At the DFT-r2SCAN level, La2IrCu3Ga4 [P-4m2] shows a N(E_F) with SOC of 0.57 per eV per atom.

At the HISS level, neutral antisite arsenic on the phosphorus sublattice in Sc2PAs [P4/mmm] (simulation box of 32 atoms) shows a DOS within ~0.4 eV of E_F of 0.056 states/eV per atom.

According to DFT-r2SCAN, La2Rh4Ga3Al [P-4m2] has a mean atomic volume of 18.8 Å³/atom.

According to r2SCAN+rVV10, C12H10Br4Hg2N4 [P-1] has a Hg 5d electron count per atom (filled states) of 9.9, a barycentre of the filled part of the Hg 5d band referenced to the valence band edge E_v of -5.47 eV, a C 2p electron count per atom (filled states) of 2.7, a barycentre of the filled part of the C 2p band referenced to the valence band edge E_v of -5.34 eV, a N 2p electron count per atom (filled states) of 3.5 and a barycentre of the filled part of the N 2p band referenced to the valence band edge E_v of -4.80 eV.

According to r2SCAN+rVV10, a-TiO2-Nb2O5-Sc2O3-ZrO2 (26.7 mol% Nb2O5, 6.7 mol% Sc2O3 and 6.7 mol% ZrO2, balance TiO2) (remark: a learned potential made the glass) has an average Born dynamical charge of niobium of 6.14 e, an average Born dynamical charge of oxygen of -2.56 e, an average Born dynamical charge of scandium of 4.30 e, an average Born dynamical charge of titanium of 5.16 e and an average Born dynamical charge of zirconium of 5.70 e.

At the DFT-r2SCAN level, CdInPS [R3m] shows a lowest Γ-point phonon frequency excluding acoustic modes (imaginary reported as negative) of 48.04 1/cm.

At the DFT-r2SCAN level, the 189Os Mössbauer resonance in Sr2GdOsO6 [P21/c] shows an Os Mössbauer isomer shift with respect to the ¹⁸⁹Ir source of -0.10 mm/s.

At the DFT-HSE06 level, a chemically disordered alloy of AgAlxSc1−xO2 (x = 0.5) [R-3m] shows a calculated E_gap with SO coupling of 3.08 eV.